At the PET-MAD-S 1.6 (machine-learned potential) level, NaLiSe (space group P4₂/mmc, tetragonal) shows a shear modulus (Hill average) of 14.07 GPa, a Young's modulus (Hill average) of 36.42 GPa, an elastic constant C11 of 54.04 GPa, an elastic constant C12 of 17.71 GPa, an elastic constant C13 of 16.77 GPa and an elastic constant C33 of 54.68 GPa. At the PET-OMAD-S (machine-learned potential) level, CuAu-ordered CuAlSe2 (space group P-4m2) shows a shear modulus (Hill average) of 26.30 GPa, a Young's modulus (Hill average) of 70.22 GPa, an elastic constant C11 of 116.7 GPa, an elastic constant C12 of 38.32 GPa, an elastic constant C13 of 59.27 GPa and an elastic constant C33 of 91.76 GPa. At the r²SCAN level, ordered Mg₀.₇₅Cd₀.₂₅Se (space group P4̄3m, cubic) shows a shear modulus (Hill average) of 17.18 GPa, a Young's modulus (Hill average) of 46.32 GPa, a highest zone-centre vibration of the computed cell of 303.0 cm⁻¹, an energy of mixing from MgSe and CdSe in the F-43m structure of 0.835 meV/atom, a Poisson's ratio (Hill average) of 0.348 and a longitudinal speed of sound in a polycrystal of 4.357 km/s. At the SevenNet-l3i5 (machine-learned potential) level, MgPtIn (space group I4mm, tetragonal) shows a shear modulus (Hill average) of 21.93 GPa, a Young's modulus (Hill average) of 61.17 GPa, an elastic constant C11 of 112.1 GPa, an elastic constant C12 of 103.9 GPa, an elastic constant C13 of 76.25 GPa and an elastic constant C33 of 136.4 GPa.